Computed values

Q: What does DFT-r2SCAN give for NaLiTcO4 [#63]?
A: The m*_h,a is 7.6 m_e.